In the lab, AgInSe2 (I-42d) shows a formation enthalpy of -241.8 kJ/mol. We ran r2SCAN+rVV10 on chalcopyrite AgInSe2 (I-42d) and found that its formation energy per atom is -0.50 eV atom⁻¹.
When Sr4SnSe5 (R-3m) is calculated with PBEsol, the formation energy per atom is -1.73 eV atom⁻¹.
We ran r2SCAN on HfAs8O18 (C2/c) and found that its formation energy per atom is -1.55 eV atom⁻¹.
We ran BLYP on Heusler Pd2MnSn and found that its formation energy per atom is -0.26 eV atom⁻¹.
When AgScGeS3 (Pnma, No. 62) is calculated with r2SCAN, the formation energy per atom is -0.98 eV atom⁻¹.
When ordered Cu2In0.5Al0.5 (F-43m, No. 216) is calculated with r2SCAN, the formation energy per atom is -0.07 eV atom⁻¹.
In experiments on Cu3Sb (phase not stated), the formation enthalpy is -2.5 kcal/mol (298 K). When β-Cu3Sb (ISPIN = 1) is calculated with r2SCAN+rVV10, the formation energy per atom is 0.20 eV atom⁻¹.
We ran r2SCAN+U on Na2FeIrO6 (Cm, No. 8) and found that its formation energy per atom is -1.33 eV atom⁻¹.
We ran r2SCAN on Pr5Si4 (P41212, No. 92) and found that its formation energy per atom is -0.75 eV atom⁻¹.
When Mo3Te5 (Cm, No. 8) is calculated with r2SCAN+rVV10, the formation energy per atom is -0.26 eV atom⁻¹.
We ran r2SCAN+rVV10 on Sr8P5I (I-4, No. 82) and found that its formation energy per atom is -1.40 eV atom⁻¹.
When Hf3ZrTi2N6 (P4/mmm) is calculated with PBEsol, the formation energy per atom is -1.87 eV atom⁻¹.
When La8PdAs3Te4 (R-3m, No. 166) is calculated with r2SCAN+rVV10, the formation energy per atom is -1.72 eV atom⁻¹.
We ran r2SCAN on Rb2IClF6 (P1, No. 1) and found that its formation energy per atom is -2.06 eV atom⁻¹.
We ran r2SCAN on Au2CdGeS3Te (Cm) and found that its formation energy per atom is -0.25 eV atom⁻¹.
When RuCo2Ni2 (R-3m, No. 166) is calculated with PBEsol, the formation energy per atom is 0.11 eV atom⁻¹.